Calculated properties

When ErYAl₂O₆ (space group Pmc2₁) is calculated with Boltzmann equation in r2SCAN, the share of the lattice thermal conductivity that is tunnelling between modes at 300 K by the Boltzmann equation in r2SCAN is 6.41 %, the ratio of the lattice thermal conductivity in r2SCAN at 300 K in the best direction to that in the worst is 1.17, the lattice thermal conductivity in r2SCAN at 300 K in the worst direction is 8.46 W/(m K), the mean width of the phonons, as a share of their frequency, in r2SCAN at 300 K is 1.5 % and the mean lattice thermal conductivity at 300 K by the Boltzmann equation in r2SCAN is 9.26 W/(m K).
When a (001) film of ScZrBi (about 8 Å thick (on the ordered crystal's own axes), with Li for the outermost Sc) is calculated with DFT-PBEsol, the work function is 3.97 eV.
We ran r2SCAN+SOC on Ag₂HgIBr₃ (space group Cm) and found that its r2SCAN gap with the coupling is 1.04 eV.
When LaPd7O12 (space group Im-3) is calculated with DFT-r2SCAN, the electrons per atom (filled shells, O 2p) is 4.8 and the band centre from the Fermi level (filled shells, O 2p) is -4.24 eV.
We ran r2SCAN+rVV10 on ordered Rb₁.₅K₀.₅NpSe₃ (space group C2/m) and found that its hole mass (at 28° from the normal to the ab plane) is 2.7 m_e, its hole mass (along b) is 9.9 m_e and its hole mass (at 6° from [10−1]) is 14 m_e.
When PbCo₂(HPO₃)₃ (space group Cm) is calculated with r2SCAN+U, the net moment is 0.00 μB/atom.
When Pt₂Te₄Cl (space group R3̄m) is calculated with r2SCAN+rVV10, the states at Fermi level with spin-orbit coupling is 0.29 per eV per atom.
We ran DFT-r2SCAN on ordered VW₂.₅Mo₀.₅ (space group Pbam) and found that its absorption of a small sphere in water (400 to 700 nm) is 11 μm²/μm³ and its absorption of a small sphere in water (700 to 1350 nm) is 4.1 μm²/μm³.
We ran r2SCAN+rVV10 on a cubic CsF(110)/rhombohedral LaSb₅O₁₂(101̄4) junction and found that its work of separation is 1.02 J/m², its shortest distance across is 2.02 Å and its interface dipole is -2.80 eV.
When SrGaAsO (space group P6₃mc) is calculated with DFT-r2SCAN (remark: signs depend on the cell's orientation), the ions' part of the Pockels coefficient (r33) is 0.69 pm/V, the ions' part of the Pockels coefficient (r51) is 0.74 pm/V and the ions' part of the Pockels coefficient (r13) is 0.19 pm/V.
We ran DFT-r2SCAN on V₃Al (space group P2₁/m) and found that its states at the Fermi level per eV per atom of its element (V 3d) is 0.94 and its states at the Fermi level per eV per atom of its element (Al 3p) is 0.16.
When LiZnCdGaSe4 (space group I-4) (+2.25% biaxial strain in the (110) plane) is calculated with DFT-HSE06, the theoretical band gap is 2.31 eV.
When Sc₅TiIr₆ (space group Immm) is calculated with DFT-r2SCAN, the plasma frequency is 4.45 eV, the rms Fermi velocity is 4.65 ×10⁵ m/s, the resistivity times mean free path is 12.8 ×10⁻¹⁶ Ω m², the lowest plasma frequency is 2.61 eV, the highest plasma frequency is 5.23 eV and the resistivity times mean free path along best axis is 9.30 ×10⁻¹⁶ Ω m².
We ran r2SCAN shifted to the HSE06 gap on BaCu₂S₂ (space group I4₁/amd) and found that its theoretical onset above band gap is 0.02 eV, its onset of direct absorption at 10 per μm is 3.50 eV, its direct absorption at 589 nm is 0.00 per μm and its efficiency of an ideal solar cell 0.5 μm thick by direct absorption is 8.1 %.
When BaAlSi4O3N5 (space group Cmc21) is calculated with DFT-r2SCAN (remark: signs depend on the cell's orientation), the piezoelectric stress coefficient (e15) is -0.81 C/m², the piezoelectric stress coefficient (e24) is 0.11 C/m², the piezoelectric stress coefficient (e31) is -0.14 C/m², the piezoelectric stress coefficient (e32) is 0.00 C/m² and the piezoelectric stress coefficient (e33) is 0.08 C/m².
We ran r2SCAN+rVV10 on LuMnNO (space group P4/mmm) (remark: not the ground state) and found that its density of states within about 0.2 eV of the Fermi level is 0.116 states/eV per atom, its spin polarisation near the Fermi level is 30.36 % and its largest spin moment on one atom is 4.289 μB.
We ran DFT-HSE06 on the (100) surface of Cs₂IrCl₄Br₂ (space group I4/mmm) (7.4 Å thick film) (remark: doubtful: the cells may be in different spin or electronic states, so their differences needn't come from the stated change) and found that its surface electron affinity is 5.69 eV.
When La₄Ga₂O (space group I4/mmm) is calculated with SevenNet-0 (machine-learned potential), the bulk modulus is 62 GPa.
We ran r2SCAN+rVV10 on NiHfSe4 (space group P2) and found that its volume is 21.6 Å³/atom.
When PtTiCuAl (space group P42/mmc) is calculated with DFT-HSE06 (remark: doubtful; without LO-TO splitting), the top optical phonon is 363 cm-1.
We ran DFT-HSE06 on LiPu₃Cl₈ (space group R3̄m) and found that its theoretical gap of one spin is 6.03 eV.
When Ba₃SrTa₂O₉ (space group P3̄m1) (biaxially strained by +2% in the (0001) plane) is calculated with DFT-PBEsol, the lowest optical phonon at the zone centre (negative if imaginary) is -108.3 cm⁻¹, the mean electronic relative permittivity is 4.501, the long-wavelength refractive index (mean over directions) is 2.122 and the birefringence (extraordinary less ordinary index) is -0.066.
When RbCd₃Br₇ (space group C2/m) is calculated with r2SCAN+rVV10, the electron density of states mass is 0.34 m_e, the effective density of conduction states at 300 K is 4.9e+18 per cm³, the distance to the next conduction band is 1.82 eV, the hole mass is 1.3 m_e, the hole density of states mass is 2.2 m_e and the effective density of valence states at 300 K is 8.1e+19 per cm³.
When Ir₄Zn (space group I4/m) is calculated with DFT-r2SCAN, the energy of formation is -0.07 eV/atom.
We ran DFT-r2SCAN on RhPtAl₂ (space group I4/mmm) and found that its resistivity times mean free path, ρλ (in the basal plane) is 17.99 10⁻¹⁶ Ω m² and its resistivity times mean free path, ρλ (along c) is 6.433 10⁻¹⁶ Ω m².
When Al₃PAs₂ (space group Imm2) is calculated with DFT-r2SCAN, the lattice constant a is 3.967 Å, the lattice constant b is 11.89 Å, the lattice constant c is 5.604 Å, the density is 3.288 g/cm³ and the mean distance to the nearest neighbour is 2.401 Å.
When lithium neodymium tetraphosphate (space group C2/c) (600 K) is calculated with DFT-r2SCAN, the lattice thermal conductivity within one 100 nm grain (a) is 1.6 W/(m K), the lattice thermal conductivity within one 100 nm grain (b) is 1.7 W/(m K) and the lattice thermal conductivity within one 100 nm grain (c) is 1.4 W/(m K).
When MnCo7 (space group P-6m2) is calculated with MEAM (force field), the shear modulus (Hill average) is 77.81 GPa, the Young's modulus (Hill average) is 205.7 GPa, the elastic constant C11 is 306.7 GPa, the elastic constant C12 is 144.8 GPa, the elastic constant C13 is 128.1 GPa and the elastic constant C33 is 318.9 GPa.
We ran DFT-r2SCAN on PrRu2Al10 (space group Cmcm) and found that its shear modulus is 78.0 GPa, its Young's modulus is 193 GPa, its Poisson ratio is 0.23, its density is 4.77 g/cm³, its hydrostatic bulk modulus is 121 GPa and its universal anisotropy index is 0.15.
We ran DFT-r2SCAN on PtCuZn₄ (space group C2/m) and found that its elastic constant (C11) is 185 GPa, its elastic constant (C12) is 131 GPa, its elastic constant (C13) is 99.0 GPa, its elastic constant (C22) is 158 GPa, its elastic constant (C23) is 130 GPa and its elastic constant (C33) is 185 GPa.
We ran DFT-r2SCAN on recoil-free γ-ray resonance absorption by neptunium-237 in Sr₂CuNpO₆ (space group C2/m) and found that its isomer shift against NpAl2 (Np) is -61 mm/s.
We ran DFT-r2SCAN on the (101) surface of BaRhGe3 (space group I4mm) (ending in Ba over Ge and Rh) and found that its work function is 1.80 eV.